crystal; space group; method; lowest optical phonon at the zone centre (negative if imaginary) [cm⁻¹]
ZnHg2SSe2; Cmc21, no. 36; PBEsol; 24.99